Crystal  Symmetry  Case  Functional  Remark  Highest Γ-point phonon frequency [1/cm]
Fe1 Nb1 O3  R$\bar{3}$  -  PET-OMat-S (machine-learned potential)  without LO-TO splitting  626
Al1 Ca1 Cu1  Pnma  -  PET-OMat-S (machine-learned potential)  without LO-TO splitting  253
Lu2 Mn3 Ni1 Si4  C222  -  PBEsol  without LO-TO splitting  461
N6 Nb1 Ti2 W3  R3  -  PET-OMat-S (machine-learned potential)  without LO-TO splitting  603
Ca1 Co1 F6 Ni1  P4$_{2}$nm  -  r²SCAN+U  without LO-TO splitting  506
dinickel silicide  P$\bar{6}$2m  -  PET-OMat-S (machine-learned potential)  without LO-TO splitting  401
C4 Hf3 Nb1  Pm$\bar{3}$m  -  PBEsol  without LO-TO splitting  593
O14 P4 Pb1 Pd1 Si1  P2$_{1}$/m  -  r2SCAN  without LO-TO splitting  1265
NbNiCo2  P4/mmm  -  PET-OMat-S (machine-learned potential)  without LO-TO splitting  247
Cu1 Mg2 Sn1  F$\bar{4}$3m  -  PET-MAD-S 1.6 (machine-learned potential)  without LO-TO splitting  264
ordered MnIn$_{0.5}$Al$_{0.5}$  P4/mmm  -  PET-OMat-S (machine-learned potential)  without LO-TO splitting  301
BaMgAl3  I-4m2  +1% uniaxial strain along [100]  r2SCAN  without LO-TO splitting  310